r2SCAN gives ordered Mg0.5Hg0.5S (No. 156) a unit cell volume of 292.2 Å³ and a number of atoms in the cell of 12.

LDA gives ordered NiGe0.5Si0.5 (No. 11) a unit cell volume of 97.22 Å³, a number of atoms in the cell of 8 and a volume per atom of 12.15 Å³.

r2SCAN+U gives Mn3TaO6 (No. 1) a unit cell volume of 114.3 Å³ and a number of formula units Z of 1.

MACE-MPA-0+D3(BJ) (machine-learned potential) predicts that Ba2Sb2O5 (No. 14) has a unit cell volume (Z = 2) of 323.0 Å³.

r2SCAN predicts that Sc5Co4Si (No. 123) has a unit cell volume of 160.2 Å³, a number of formula units Z of 1 and a volume per atom of 16.02 Å³.

HSE06 predicts that ScIrRhGa (No. 119) has a unit cell volume of 118.7 Å³ and a number of formula units Z of 2.

r2SCAN gives Sr2AuGa3 (Pmm2) a unit cell volume of 153.6 Å³ and a number of formula units Z of 1.

PBEsol gives YScTi2O7 (No. 5) a unit cell volume of 301.9 Å³ and a number of formula units Z of 2.